{"compound": "GdMnSbO6", "space_group": "P312", "method": "r2SCAN+U shifted to the HSE06 gap", "refractive index at 589 nm (across c)": 2.17, "refractive index at 589 nm (along c)": 2.07}
{"compound": "BNbO4", "space_group": "F-43m, cubic", "system": "+2% equibiaxial strain in (001), other strain components zero", "method": "hybrid DFT (HSE06)", "calculated smallest direct gap [eV]": 6.049}
{"compound": "K3PaTa2O9", "space_group": "P-3m1", "method": "DFT (r2SCAN)", "electron mass (in the ab plane) [m_e]": 1.4, "electron mass (along c) [m_e]": 5.3}
{"compound": "DyCo(CN)6·4H2O", "space_group": "Cmcm, orthorhombic", "method": "r2SCAN+rVV10", "electrons per atom (filled shells, O 2p)": 5.0, "band centre from the valence band top (filled shells, O 2p) [eV]": -3.61, "electrons per atom (filled shells, N 2p)": 3.6, "band centre from the valence band top (filled shells, N 2p) [eV]": -2.28, "electrons per atom (filled shells, H 1s)": 0.4, "band centre from the valence band top (filled shells, H 1s) [eV]": -6.72}
{"compound": "Sc2Ti4O9", "space_group": "Cc", "method": "r2SCAN+U", "energy above hull [meV/atom]": 24, "density [g/cm³]": 4.23}
{"compound": "TlFeCrF6", "space_group": "Cc, monoclinic", "method": "r2SCAN+U", "nearest neighbours (Cr–F) [Å]": 1.91, "nearest neighbours (Fe–F) [Å]": 2.05, "nearest neighbours (Tl–F) [Å]": 2.77}
{"compound": "La4GeTe2Se", "space_group": "P2/m", "method": "r2SCAN+rVV10", "states at the Fermi level per eV per atom of its element (La 5d)": 0.65, "states at the Fermi level per eV per atom of its element (La 4f)": 0.10, "states at the Fermi level per eV per atom of its element (Ge 4s)": 0.002, "states at the Fermi level per eV per atom of its element (Ge 4p)": 0.12, "states at the Fermi level per eV per atom of its element (Te 5s)": 0.002, "states at the Fermi level per eV per atom of its element (Te 5p)": 0.073}
{"compound": "Th(SO4)(OH)2", "space_group": "Pnma, orthorhombic", "method": "DFT (r2SCAN)", "rms displacement along one axis at 0 K (Th) [Å]": 0.030, "rms displacement along one axis at 0 K (H) [Å]": 0.154, "rms displacement along one axis at 0 K (S) [Å]": 0.041, "rms displacement along one axis at 0 K (O) [Å]": 0.066}